Calculated properties

LDA run on monoclinic AgMnO2 (C2/m) (remark: not the ground state) finished: net magnetic moment = 3.92 μB per formula unit
r²SCAN run on tetragonal ScO(OH) (scandium oxyhydroxide) (I4/m) finished: net magnetic moment = 0.00 μB per formula unit
r2SCAN+rVV10 run on rhombohedral Cs3Np3ZrS8 (R-3m) finished: total magnetic moment = 12.0 μB per formula unit
r²SCAN run on tetragonal Ba3Hg2 (P4/mbm) finished: total spin moment = 0.00 μB/formula unit
r²SCAN run on monoclinic Cu2Ni5 (C2/m) (remark: other calculations of this phase find no net moment) finished: net magnetic moment = 2.92 μB per formula unit
PBE0 run on rhombohedral MgVI4 (R-3m) finished: M_tot per f.u. = 3.0 μ_B
r2SCAN+rVV10 run on Sc5SeS4 (R-3m) finished: magnetic moment = 0.00 μB/formula unit
PBEsol run on tetragonal Y5Ru2Ge (I4/mcm) finished: total magnetic moment per formula unit = 0.00 μB
r2SCAN+U run on monoclinic NiTeO3·H2O (Cc) finished: total magnetic moment = 0.00 μB/formula unit
r²SCAN run on monoclinic SrO2 (strontium peroxide) (C2/c) finished: net moment per formula unit = 0.00 μB
r²SCAN run on tetragonal RbH2AsO4 (I-42d) finished: total spin moment per formula unit = 0.00 μB
r²SCAN run on hexagonal Y2MgN (P6_3/mmc) (remark: the magnetic order is undecided) finished: magnetic moment = 1.02 μB/formula unit